Computed values

According to r2SCAN with HSE06 band edges, Li on Ca's site in CaAlO(BO3) [Ccc2] (remark: further charges may be stable) has a charge-state transition level (0/-1) referenced to the VBM of 2.20 eV and a charge-state transition level (0/-1) under the CBM of 4.38 eV.
According to r2SCAN+rVV10 with HSE06 band edges, a potassium-site vacancy in LaKS₂ [R-3m] (remark: further charges may be stable) has a charge-state transition level (+3/+1) referenced to the VBM of 0.49 eV, a charge-state transition level (+3/+1) under the CBM of 3.00 eV, a charge-state transition level (+1/0) referenced to the VBM of 0.50 eV, a charge-state transition level (+1/0) under the CBM of 2.99 eV, a charge-state transition level (0/-1) referenced to the VBM of 0.58 eV and a charge-state transition level (0/-1) under the CBM of 2.91 eV.
According to HSE06 hybrid DFT, nitrogen at the selenium position in defect chalcopyrite Ga₂ZnSe₄ [I-4] (remark: further charges may be stable) has a charge-state transition level (0/-1) referenced to the VBM of 0.78 eV and a charge-state transition level (0/-1) under the CBM of 1.74 eV.
At the r2SCAN+rVV10 with HSE06 band edges level, antisite tin on the cadmium sublattice in wurtz-kesterite SnCdAg₂S₄ (remark: further charges may be stable) shows a charge-state transition level (+2/0) referenced to the VBM of 0.78 eV and a charge-state transition level (+2/0) under the CBM of 0.81 eV.
According to DD-RSH-CAM, lanthanum at the mercury position in Hg₃MgS₄ [P-43m] has a charge-state transition level (+1/0) referenced to the VBM of 1.71 eV and a charge-state transition level (+1/0) under the CBM of 0.00 eV.
According to r2SCAN meta-GGA, the hydrogen-vacancy pair (Hᵢ–V_{Si}) in zircon-type ZrSiO₄ (remark: the host may rearrange around v_Si–H_i(+1); the host may rearrange around v_Si–H_i(0)) has a charge-state transition level (+1/0) referenced to the VBM of 1.13 eV.
According to r2SCAN+rVV10 with HSE06 band edges, interstitial Li in LiBaAs [P-6m2] (remark: further charges may be stable) has a charge-state transition level (+1/0) referenced to the VBM of 0.91 eV and a charge-state transition level (+1/0) under the CBM of 0.32 eV.
According to r2SCAN with HSE06 band edges, F on O's site in La2MgPtO6 [P21/c] (site 4e at 0.34 0.21 0.04) has a charge-state transition level (+1/0) referenced to the VBM of 2.09 eV, a charge-state transition level (+1/0) under the CBM of 1.81 eV, a charge-state transition level (0/-1) referenced to the VBM of 2.65 eV and a charge-state transition level (0/-1) under the CBM of 1.25 eV.